DFT results

chromium(100)/gold(100) stack
functional: r2SCAN+rVV10
W_sep: 3.66 J m-2
minimum interfacial distance: 2.78 angstrom
V_CPD: -1.32 eV